| crystal | space group | theory | frequency of the strongest IR mode [cm-1] | integrated intensity of the strongest infrared absorption band [km/mol] | total infrared intensity [km/mol] | maximum polar LO phonon wavenumber [cm-1] |
|---|---|---|---|---|---|---|
| Cu₄FeGe₂S₇ | C2 | r2SCAN and PBEsol+U | 385 | 344 | 2509 | 394 |
| SrYCuS₃ | Cmcm | r2SCAN | 206 | 808 | 2215 | 321 |